r2SCAN run on Li₅TaO₅ (C2/m, #12) finished: average volume per atom = 9.7 Å³/atom
r2SCAN run on FeRhIrPt (Pmmm, #47) finished: average volume per atom = 13.9 Å³/atom